Simulation summary

BiAsO4 (space group I41/amd) by r²SCAN, from the elastic constants => vL (polycrystal) 5.01 km/s, vt (polycrystal) 2.30 km/s, elastic Debye temperature 304 K
Li₂YScC₂ (space group R3m) by r²SCAN, from the elastic constants => vL (polycrystal) 7.09 km/s, vt (polycrystal) 4.00 km/s, elastic Debye temperature 538 K